{"compound": "In₂Al₂PAs₃", "space_group": "P3m1", "method": "HSE06", "conventional cell volume [Å³]": 199.0, "number of formula units Z": 1, "volume per atom [Å³]": 24.87}
{"compound": "Nb₂Pd₃S₈", "space_group": "Pbam", "method": "r2SCAN", "unit cell volume (Z = 2) [Å³]": 541.3}
{"compound": "alpha-uranium trioxide", "space_group": "P-3m1", "method": "HSE06", "cell volume V (Z = 1) [Å³]": 50.00}
{"compound": "SrAg₄Sb₂", "space_group": "R-3m", "method": "rVV10", "cell volume V (hexagonal axes, Z = 3) [Å³]": 510.5, "volume per atom [Å³]": 24.31}
{"compound": "cadmium selenide", "space_group": "Fm-3m", "method": "SCAN", "unit cell volume [Å³]": 183.8, "number of atoms in the cell": 8, "volume per atom [Å³]": 22.97}
{"compound": "Pt4GeSi", "space_group": "P-6m2", "method": "PBE", "unit cell volume [Å³]": 93.58, "number of formula units Z": 1}
{"compound": "LaCu₅PO", "space_group": "P4/nmm", "method": "r2SCAN+rVV10", "cell volume [Å³]": 226.1, "number of atoms in the cell": 16}
{"compound": "Tm3FeSi3", "space_group": "C2/m", "method": "PBE", "unit cell volume [Å³]": 529.5, "number of formula units Z": 4, "volume per atom [Å³]": 18.91}
{"compound": "Ti₆CrIr₅", "space_group": "Cmmm", "method": "r2SCAN", "unit cell volume [Å³]": 351.0, "number of formula units Z": 2}
{"compound": "CsRh3PbS2", "space_group": "R-3m", "method": "r2SCAN", "unit cell volume (hexagonal axes, Z = 3) [Å³]": 558.8, "volume per atom [Å³]": 26.61}
{"compound": "Sn₄S₆TeSe", "space_group": "R3m", "method": "LDA", "cell volume (hexagonal axes, 36 atoms) [Å³]": 862.4, "volume per atom [Å³]": 23.96}
{"compound": "Ca₃NbO₆", "space_group": "Cmc2₁", "method": "r2SCAN", "unit cell volume (40 atoms) [Å³]": 588.4, "volume per atom [Å³]": 14.71}
{"compound": "Si₂B₇C₂P₇", "space_group": "P3m1", "method": "r2SCAN+rVV10", "unit cell volume [Å³]": 204.1, "number of formula units Z": 1}
{"compound": "MgZnAsF", "space_group": "P3m1", "method": "PBE+D3(BJ)-ATM", "unit-cell volume [Å³]": 81.36, "number of atoms in the cell": 4}
{"compound": "Sr2Ir3O8", "space_group": "C2/m", "method": "r2SCAN", "volume of the conventional unit cell [Å³]": 364.3, "number of atoms in the cell": 26}
{"compound": "LiRhF₅", "space_group": "C2/c", "method": "r2SCAN", "unit cell volume [Å³]": 350.0, "number of formula units Z": 4, "volume per atom [Å³]": 12.50}
{"compound": "Zr₄B₆S", "space_group": "P6₃/mmc", "method": "PBEsol", "cell volume V (Z = 2) [Å³]": 248.2, "volume per atom [Å³]": 11.28}
{"compound": "Ti₂Ag₂Al", "space_group": "I4/mmm", "method": "PBEsol", "cell volume V [Å³]": 163.5, "number of atoms in the cell": 10}
{"compound": "ZrCoGe", "space_group": "Pnma", "method": "PET-OMat-S (machine-learned potential)", "conventional cell volume (12 atoms) [Å³]": 187.0}
{"compound": "KLuIn₂Br₆", "space_group": "R3", "method": "HSE06", "cell volume V (hexagonal axes) [Å³]": 1167, "number of formula units Z": 3}
{"compound": "alpha-magnesium bismuthide", "method": "vdW-DF-cx", "volume of the unit cell [Å³]": 139.4, "number of atoms in the cell": 5, "volume per atom [Å³]": 27.89}
{"compound": "orthorhombic lanthanum rhodate", "method": "r2SCAN", "conventional cell volume (20 atoms) [Å³]": 252.2}
{"compound": "TaNi3", "space_group": "Fmmm", "method": "PET-OMAD-S (machine-learned potential)", "volume of the conventional unit cell (16 atoms) [Å³]": 190.4}
{"compound": "ZnTe", "space_group": "R3m", "method": "LDA", "volume of the conventional unit cell (hexagonal axes) [Å³]": 160.1, "number of formula units Z": 3, "volume per atom [Å³]": 26.69}
{"compound": "Ga2Al2GeO8", "space_group": "C2/m", "method": "PBEsol", "unit cell volume [Å³]": 268.5, "number of atoms in the cell": 26}
{"compound": "LiBiSe2", "space_group": "P-3m1", "method": "r2SCAN+rVV10", "conventional cell volume [Å³]": 96.20, "number of formula units Z": 1}
{"compound": "Sb₃AgSn", "space_group": "Cm", "method": "PBE", "conventional cell volume [Å³]": 263.0, "number of atoms in the cell": 10}
{"compound": "YPtSi", "space_group": "P6₃/mmc", "method": "r2SCAN", "conventional cell volume (Z = 2) [Å³]": 120.1, "volume per atom [Å³]": 20.01}
{"compound": "Ga₄AlN₃As₂", "space_group": "Cm", "method": "r2SCAN", "volume of the conventional unit cell [Å³]": 299.2, "number of atoms in the cell": 20}
{"compound": "In4CN3", "space_group": "Pm-3m", "method": "PBEsol", "cell volume V [Å³]": 102.4, "number of atoms in the cell": 8, "volume per atom [Å³]": 12.80}
{"compound": "hexagonal GaTe", "space_group": "P63/mmc", "method": "PBE+D3(BJ)", "volume of the unit cell [Å³]": 239.3, "number of atoms in the cell": 8, "volume per atom [Å³]": 29.91}
{"compound": "CaPd₂As₄", "space_group": "I4/mmm", "method": "r2SCAN", "unit-cell volume (Z = 2) [Å³]": 317.2}